When GaMnSr$_{2}$O$_{5}$ (#69) is calculated with r2SCAN+U, the net spin moment is 0.00 μB/atom.
We ran r²SCAN on Ca2GaIrO6 (C2/m) and found that its bulk/shear modulus ratio is 2.81, its longitudinal speed of sound is 6.48 km s⁻¹, its transverse sound velocity is 3.18 km s⁻¹, its mean sound velocity v$_{m}$ is 3.57 km s⁻¹, its Θ$_{D}$ is 475 K and its glass limit of κ$_{lat}$ is 1.4 W m⁻¹ K⁻¹.
We ran r2SCAN+rVV10 on LiZn2GaCl6 (C2/c) and found that its formation energy relative to the convex hull is 88 meV atom⁻¹, its crystal binding energy relative to isolated atoms is 2.98 eV/atom and its crystal density is 2.80 g/cm³.
We ran r²SCAN on InKP$_{2}$S$_{6}$ (#44) and found that its highest Γ-point phonon frequency of the simulation cell is 649.6 cm⁻¹ and its ΔE$_{mix}$ vs. Immm InPS$_{3}$ and Immm KPS$_{3}$ is -3.276 meV atom⁻¹.
We ran r²SCAN on K$_3$ZnH$_5$ (No. 140) and found that its bulk/shear modulus ratio is 1.41, its longitudinal speed of sound is 4.19 km s⁻¹, its transverse sound velocity is 2.53 km s⁻¹, its mean sound velocity v$_{m}$ is 2.80 km s⁻¹, its Θ$_{D}$ is 323 K and its glass limit of κ$_{lat}$ is 0.77 W m⁻¹ K⁻¹.
We ran r2SCAN shifted to the HSE06 gap on In$_{2}$F$_{3}$ (#2) and found that its absorption threshold for vertical transitions at α = 10 μm⁻¹ is 1.58 eV and its limiting efficiency of a 0.5-micrometre-thick solar cell based on the direct absorption spectrum is 13.2 %.
When BiSb$_{3}$Te$_{6}$ (#6) is calculated with AK13, the hole eff. mass (directional harmonic avg.) is 0.121 m0.
We ran r2SCAN+U+rVV10 shifted to the HSE06 gap on Fe$_{2}$HgRbBr$_{8}$ (#2) and found that its computed blueshift of the absorption onset from the bandgap is 0.01 eV, its absorption threshold for vertical transitions at α = 10 μm⁻¹ is 2.91 eV, its direct absorption coefficient at 589 nm is 1.7 per μm and its limiting efficiency of a 0.5-micrometre-thick solar cell based on the direct absorption spectrum is 18.9 %.